CsLaCdTe3 (Cmcm), hole transport by HSE06+SOC → thermopower at room temperature for a doping level of 1e+18 cm⁻³ 456 μV/K, thermopower at room temperature for a doping level of 1e+19 cm⁻³ 266 μV/K, thermopower at room temperature for a doping level of 1e+20 cm⁻³ 124 μV/K, thermopower at room temperature for a doping level of 1e+21 cm⁻³ 36 μV/K
LiCuO (I4/mmm), free carriers (electrons) by r²SCAN+SOC → thermopower at room temperature for a doping level of 1e+18 cm⁻³ -489 μV/K, thermopower at room temperature for a doping level of 1e+19 cm⁻³ -293 μV/K, thermopower at room temperature for a doping level of 1e+20 cm⁻³ -120 μV/K, thermopower at room temperature for a doping level of 1e+21 cm⁻³ -39 μV/K
K2Cd(SeO3)2 (R-3m), hole transport by HSE06+SOC (remark: The holes are so heavy that they may hop rather than move in bands, which the calculation assumes) → thermopower at room temperature for a doping level of 1e+18 cm⁻³ 797 μV/K, thermopower at room temperature for a doping level of 1e+19 cm⁻³ 599 μV/K, thermopower at room temperature for a doping level of 1e+20 cm⁻³ 400 μV/K, thermopower at room temperature for a doping level of 1e+21 cm⁻³ 198 μV/K
Cs3PdH5 (P4/mbm), hole transport by r²SCAN+SOC → thermopower at room temperature for a doping level of 1e+18 cm⁻³ 461 μV/K, thermopower at room temperature for a doping level of 1e+19 cm⁻³ 267 μV/K, thermopower at room temperature for a doping level of 1e+20 cm⁻³ 103 μV/K, thermopower at room temperature for a doping level of 1e+21 cm⁻³ 30 μV/K